{"compound": "As2 Ba2 O1 Pb2", "space_group": "#166", "method": "HSE06", "calculated least direct gap [eV]": 1.03}
{"compound": "Ba1 P2", "space_group": "#7", "method": "HSE06", "calculated least direct gap [eV]": 1.12, "calculated band gap with spin-orbit coupling [eV]": 1.12}